(0 0 1)-oriented Hf2NiGe2 surface [C2/m], 8.5 Å thick layer by HSE06 => density of states within about 0.2 eV of the Fermi level 0.703 states/eV per atom
Au3AgCu2 [P4/mmm] by r2SCAN => density of states within about 0.2 eV of the Fermi level 0.276 states/eV per atom, Drude plasma energy (mean over directions) 8.550 eV, Drude plasma energy (in the basal plane) 8.849 eV, Drude plasma energy (along c) 7.919 eV, resistivity times mean free path, ρλ (mean over directions) 8.508 10⁻¹⁶ Ω m², resistivity times mean free path, ρλ (in the basal plane) 7.762 10⁻¹⁶ Ω m²
Fe4Ga [I4/m] by N12 => density of states within about 0.2 eV of the Fermi level 0.869 states/eV per atom, spin polarisation near the Fermi level -25.71 %, largest spin moment on one atom 2.147 μB
Co4NiAl3 [P4mm], shear strain of +1.12% between the [001] and [100] directions by r2SCAN => density of states within about 0.2 eV of the Fermi level 0.470 states/eV per atom, spin polarisation near the Fermi level -26.55 %, largest spin moment on one atom 2.038 μB